First-principles data

Within DFT-r2SCAN, AgNbO₆Te (space group P3̄1c, No. 163) is found to have an electrons per atom (filled shells, Ag 4d) of 9.9, a band centre from the valence band top (filled shells, Ag 4d) of -1.10 eV, an electrons per atom (filled shells, Nb 4d) of 2.5, a band centre from the valence band top (filled shells, Nb 4d) of -4.98 eV, an electrons per atom (filled shells, Te 5s) of 0.7 and a band centre from the valence band top (filled shells, Te 5s) of -10.54 eV.

Within DFT-r2SCAN, YSc2Zr3N6 (space group C2/m) is found to have an electrons per atom (filled shells, N 2p) of 4.2 and a band centre from the Fermi level (filled shells, N 2p) of -4.60 eV.

Within r²SCAN+rVV10, RbAuNpS3 (space group Cmcm) is found to have an electrons per atom (filled shells, Rb 4p) of 6.0, a band centre from the valence band top (filled shells, Rb 4p) of -10.65 eV, an electrons per atom (filled shells, Au 5d) of 9.5, a band centre from the valence band top (filled shells, Au 5d) of -3.79 eV, an electrons per atom (filled shells, Np 6d) of 2.4 and an electrons per atom (filled shells, Np 5f) of 4.0.

LaNi₂P₄ (space group I4/mmm, No. 139) was studied in DFT-r2SCAN, where its electrons per atom (filled shells, La 5d) equals 2.0, its band centre from the Fermi level (filled shells, La 5d) equals -3.94 eV, its electrons per atom (filled shells, La 4f) equals 0.3, its band centre from the Fermi level (filled shells, La 4f) equals -1.72 eV, its electrons per atom (filled shells, Ni 3d) equals 8.9 and its band centre from the Fermi level (filled shells, Ni 3d) equals -2.79 eV.

Ge₇P₁₂Sr (space group R3̄, No. 148) was studied in DFT-r2SCAN, where its electrons per atom (filled shells, Ge 4s) equals 1.3, its band centre from the valence band top (filled shells, Ge 4s) equals -9.42 eV, its electrons per atom (filled shells, Ge 4p) equals 2.5, its band centre from the valence band top (filled shells, Ge 4p) equals -4.82 eV, its electrons per atom (filled shells, P 3p) equals 3.5 and its band centre from the valence band top (filled shells, P 3p) equals -3.52 eV.

Au₂Ca₃Sb (space group P3̄m1, No. 164) was studied in DFT-r2SCAN, where its electrons per atom (filled shells, Au 5d) equals 9.9, its band centre from the Fermi level (filled shells, Au 5d) equals -4.66 eV, its electrons per atom (filled shells, Sb 5s) equals 1.8, its band centre from the Fermi level (filled shells, Sb 5s) equals -9.55 eV, its electrons per atom (filled shells, Sb 5p) equals 4.8 and its band centre from the Fermi level (filled shells, Sb 5p) equals -2.50 eV.

Within DFT-r2SCAN, As₂C₂Ta₃Ti (space group P3m1, No. 156) is found to have an electrons per atom (filled shells, As 4s) of 1.5, a band centre from the Fermi level (filled shells, As 4s) of -12.16 eV, an electrons per atom (filled shells, As 4p) of 3.7 and a band centre from the Fermi level (filled shells, As 4p) of -4.22 eV.

Within DFT-r2SCAN, Nb5NiRu6 (space group Immm) is found to have an electrons per atom (filled shells, Nb 4d) of 4.0, a band centre from the Fermi level (filled shells, Nb 4d) of -3.49 eV, an electrons per atom (filled shells, Ni 3d) of 8.8, a band centre from the Fermi level (filled shells, Ni 3d) of -1.71 eV, an electrons per atom (filled shells, Ru 4d) of 7.3 and a band centre from the Fermi level (filled shells, Ru 4d) of -3.23 eV.

C₁₇H₁₀AgF₅N₄O₂ (space group P1̄, No. 2) was studied in r²SCAN+rVV10, where its electrons per atom (filled shells, N 2p) equals 3.1, its band centre from the valence band top (filled shells, N 2p) equals -4.59 eV, its electrons per atom (filled shells, H 1s) equals 0.7, its band centre from the valence band top (filled shells, H 1s) equals -6.43 eV, its electrons per atom (filled shells, F 2p) equals 5.0 and its band centre from the valence band top (filled shells, F 2p) equals -6.75 eV.

KO₅PuSr₂ (space group Immm, No. 71) was studied in r²SCAN+U, where its electrons per atom (filled shells, O 2p) equals 5.0 and its band centre from the valence band top (filled shells, O 2p) equals -1.92 eV.

Within r²SCAN+rVV10, Cl₆Cs₂Cu₂Sr (space group C2/m, No. 12) is found to have an electrons per atom (filled shells, Cs 5p) of 6.0, a band centre from the valence band top (filled shells, Cs 5p) of -8.19 eV, an electrons per atom (filled shells, Cu 3d) of 9.8, a band centre from the valence band top (filled shells, Cu 3d) of -0.78 eV, an electrons per atom (filled shells, Cl 3p) of 5.7 and a band centre from the valence band top (filled shells, Cl 3p) of -3.58 eV.

ordered Hf₀.₈Ti₀.₂N (space group I4/m, No. 87) was studied in DFT-r2SCAN, where its electrons per atom (filled shells, Hf 5d) equals 2.4, its band centre from the Fermi level (filled shells, Hf 5d) equals -4.92 eV, its electrons per atom (filled shells, Ti 3d) equals 2.6, its band centre from the Fermi level (filled shells, Ti 3d) equals -3.05 eV, its electrons per atom (filled shells, N 2p) equals 4.2 and its band centre from the Fermi level (filled shells, N 2p) equals -5.78 eV.

Within DFT-r2SCAN, CaLa₃Pt₈ (space group R3m, No. 160) is found to have an electrons per atom (filled shells, La 5d) of 2.2, a band centre from the Fermi level (filled shells, La 5d) of -3.26 eV, an electrons per atom (filled shells, La 4f) of 0.2, a band centre from the Fermi level (filled shells, La 4f) of -2.53 eV, an electrons per atom (filled shells, Pt 5d) of 8.9 and a band centre from the Fermi level (filled shells, Pt 5d) of -3.44 eV.

Ag₃Ca₆N (space group P2₁/c, No. 14) was studied in DFT-r2SCAN, where its electrons per atom (filled shells, Ag 4d) equals 9.9, its band centre from the Fermi level (filled shells, Ag 4d) equals -5.07 eV, its electrons per atom (filled shells, N 2p) equals 4.9 and its band centre from the Fermi level (filled shells, N 2p) equals -2.61 eV.

Within r²SCAN+rVV10, iridium pentafluoride (IrF₅) (space group C2/c, No. 15) is found to have an electrons per atom (filled shells, Ir 5d) of 6.1, a band centre from the valence band top (filled shells, Ir 5d) of -4.53 eV, an electrons per atom (filled shells, F 2p) of 5.4 and a band centre from the valence band top (filled shells, F 2p) of -4.18 eV.

Within DFT-r2SCAN, Ga₈Mg₂Pd (space group P4/mmm, No. 123) is found to have an electrons per atom (filled shells, Pd 4d) of 9.2, a band centre from the Fermi level (filled shells, Pd 4d) of -4.27 eV, an electrons per atom (filled shells, Ga 4s) of 1.2, a band centre from the Fermi level (filled shells, Ga 4s) of -6.02 eV, an electrons per atom (filled shells, Ga 4p) of 2.1 and a band centre from the Fermi level (filled shells, Ga 4p) of -3.94 eV.

KCrSnO4 (space group Pm) was studied in r²SCAN+U, where its electrons per atom (filled shells, Sn 5p) equals 0.9, its band centre from the valence band top (filled shells, Sn 5p) equals -4.28 eV, its electrons per atom (filled shells, O 2p) equals 5.0 and its band centre from the valence band top (filled shells, O 2p) equals -2.78 eV.

La2Mg3Cu2Al (space group Cm) was studied in DFT-r2SCAN, where its electrons per atom (filled shells, La 5d) equals 2.8, its band centre from the Fermi level (filled shells, La 5d) equals -1.86 eV, its electrons per atom (filled shells, La 4f) equals 0.2, its band centre from the Fermi level (filled shells, La 4f) equals -1.40 eV, its electrons per atom (filled shells, Cu 3d) equals 9.7 and its band centre from the Fermi level (filled shells, Cu 3d) equals -3.43 eV.

V6Mo5Pd (space group Immm) was studied in DFT-r2SCAN, where its electrons per atom (filled shells, V 3d) equals 3.8, its band centre from the Fermi level (filled shells, V 3d) equals -1.87 eV, its electrons per atom (filled shells, Mo 4d) equals 5.4, its band centre from the Fermi level (filled shells, Mo 4d) equals -2.32 eV, its electrons per atom (filled shells, Pd 4d) equals 9.1 and its band centre from the Fermi level (filled shells, Pd 4d) equals -4.29 eV.

AgLa₅Ru (space group C2/c, No. 15) was studied in DFT-r2SCAN, where its electrons per atom (filled shells, Ag 4d) equals 9.7 and its band centre from the Fermi level (filled shells, Ag 4d) equals -4.87 eV.

Within r²SCAN+U, MnO₈P₂Ti (space group P2₁/m, No. 11) is found to have an electrons per atom (filled shells, O 2p) of 5.0 and a band centre from the valence band top (filled shells, O 2p) of -4.35 eV.

Within DFT-r2SCAN, GeO₆PtSr (space group P3̄1c, No. 163) is found to have an electrons per atom (filled shells, O 2p) of 4.9 and a band centre from the valence band top (filled shells, O 2p) of -2.95 eV.

Within r²SCAN+U, BaNbV2O8 (space group C2/m) is found to have an electrons per atom (filled shells, Ba 5p) of 5.9, a band centre from the Fermi level (filled shells, Ba 5p) of -13.46 eV, an electrons per atom (filled shells, Nb 4d) of 2.6, a band centre from the Fermi level (filled shells, Nb 4d) of -6.32 eV, an electrons per atom (filled shells, V 3d) of 3.0 and a band centre from the Fermi level (filled shells, V 3d) of -5.81 eV.

GaInMg₃ (space group P2₁/m, No. 11) was studied in DFT-r2SCAN, where its electrons per atom (filled shells, Ga 4p) equals 2.9 and its band centre from the Fermi level (filled shells, Ga 4p) equals -2.93 eV.

Within r²SCAN+U, Rb2AcNp2O7 (space group P21) is found to have an electrons per atom (filled shells, Np 6d) of 1.5, a band centre from the valence band top (filled shells, Np 6d) of -3.97 eV, an electrons per atom (filled shells, Np 5f) of 3.7, a band centre from the valence band top (filled shells, Np 5f) of -1.45 eV, an electrons per atom (filled shells, O 2p) of 4.7 and a band centre from the valence band top (filled shells, O 2p) of -3.13 eV.

Within DFT-r2SCAN, titanite (calcium titanium silicate) (space group C2/c, No. 15) is found to have an electrons per atom (filled shells, Ti 3d) of 1.9, a band centre from the valence band top (filled shells, Ti 3d) of -3.04 eV, an electrons per atom (filled shells, Si 3p) of 0.9, a band centre from the valence band top (filled shells, Si 3p) of -4.01 eV, an electrons per atom (filled shells, O 2p) of 5.1 and a band centre from the valence band top (filled shells, O 2p) of -2.25 eV.

NbNiP₂ (space group P6₃/mmc, No. 194) was studied in DFT-r2SCAN, where its electrons per atom (filled shells, Nb 4d) equals 4.4, its band centre from the Fermi level (filled shells, Nb 4d) equals -2.80 eV, its electrons per atom (filled shells, Ni 3d) equals 8.8, its band centre from the Fermi level (filled shells, Ni 3d) equals -2.86 eV, its electrons per atom (filled shells, P 3p) equals 3.6 and its band centre from the Fermi level (filled shells, P 3p) equals -4.20 eV.

Within DFT-r2SCAN, V6W5Al (space group Cmmm) is found to have an electrons per atom (filled shells, V 3d) of 3.9, a band centre from the Fermi level (filled shells, V 3d) of -1.70 eV, an electrons per atom (filled shells, W 5d) of 5.1, a band centre from the Fermi level (filled shells, W 5d) of -2.24 eV, an electrons per atom (filled shells, Al 3p) of 2.6 and a band centre from the Fermi level (filled shells, Al 3p) of -2.97 eV.

EuV2O6(IO3) (space group Pbcm) was studied in DFT-r2SCAN, where its electrons per atom (filled shells, Eu 5d) equals 1.1, its band centre from the valence band top (filled shells, Eu 5d) equals -3.10 eV, its electrons per atom (filled shells, Eu 4f) equals 6.2, its band centre from the valence band top (filled shells, Eu 4f) equals -1.06 eV, its electrons per atom (filled shells, V 3d) equals 2.9 and its band centre from the valence band top (filled shells, V 3d) equals -3.29 eV.

Within DFT-r2SCAN, AlGe₃Tb₂ (space group Pnma, No. 62) is found to have an electrons per atom (filled shells, Ge 4p) of 2.9 and a band centre from the Fermi level (filled shells, Ge 4p) of -3.15 eV.

K₃Po₂Tl (space group Ibam, No. 72) was studied in r²SCAN+rVV10, where its electrons per atom (filled shells, K 3p) equals 6.0, its band centre from the valence band top (filled shells, K 3p) equals -14.64 eV, its electrons per atom (filled shells, Tl 6s) equals 1.9, its band centre from the valence band top (filled shells, Tl 6s) equals -5.45 eV, its electrons per atom (filled shells, Tl 6p) equals 1.3 and its band centre from the valence band top (filled shells, Tl 6p) equals -2.56 eV.

Al₂Cu₄TiZn (space group P4/mmm, No. 123) was studied in DFT-r2SCAN, where its electrons per atom (filled shells, Ti 3d) equals 3.1, its band centre from the Fermi level (filled shells, Ti 3d) equals -1.82 eV, its electrons per atom (filled shells, Cu 3d) equals 9.7, its band centre from the Fermi level (filled shells, Cu 3d) equals -3.70 eV, its electrons per atom (filled shells, Zn 3d) equals 10 and its band centre from the Fermi level (filled shells, Zn 3d) equals -7.92 eV.